Simulation summary

U2Cm3O10 in Cm was studied in r²SCAN+U, where its unit cell volume (30 atoms) equals 402.9 Å³ and its volume per atom equals 13.43 Å³.

Within r²SCAN, NiBe7Sn8As16 in I-4 is found to have a unit cell volume (64 atoms) of 1431 Å³ and a volume per atom of 22.36 Å³.